Simulation summary

| Crystal | Symmetry | Theory | Result |
|---|---|---|---|
| LaNiAs | I4_1md, tetragonal | r2SCAN meta-GGA | cell volume V 246.5 Å³; number of atoms in the cell 12; volume per atom 20.54 Å³ |
| Ra2BaBr6 | I4/mmm | r2SCAN+rVV10 | cell volume (Z = 2) 707.6 Å³ |
| Zr2TaSe6 | C2/m, monoclinic | r2SCAN+D3(BJ) | unit cell volume (18 atoms) 445.3 Å³ |
| BaCuB2O5 | C2, monoclinic | r2SCAN+U+rVV10 | unit cell volume (Z = 2) 231.7 Å³ |
| MnFe11Ir4 | Pm-3m, cubic | PET-OMat-S (machine-learned potential) | unit cell volume (16 atoms) 203.7 Å³ |
| KNiIr2S6 | P-31m, trigonal | r2SCAN meta-GGA | unit-cell volume 238.2 Å³; number of atoms in the cell 10 |
| CsAgBr3 | I4/mmm, tetragonal | r2SCAN meta-GGA | conventional cell volume (Z = 4) 650.8 Å³ |
| GaIn4As3N2 | Imm2, orthorhombic | HSE06 hybrid DFT | unit cell volume 424.5 Å³; number of formula units Z 2 |
| Sn3ZrS3Se5 | P3m1, trigonal | rev-vdW-DF2 | volume of the unit cell (12 atoms) 298.2 Å³ |
| Zr2Mn3Os | P6_3/mmc, hexagonal | r2SCAN meta-GGA | volume of the unit cell 193.2 Å³; number of atoms in the cell 12 |
| HfZrTi2Ge2Si6 | C2, monoclinic | PET-OMat-S (machine-learned potential) | unit cell volume (24 atoms) 380.8 Å³ |
| K2CuMnCl6 | P4/m, tetragonal | r2SCAN+rVV10 | unit cell volume (10 atoms) 227.5 Å³ |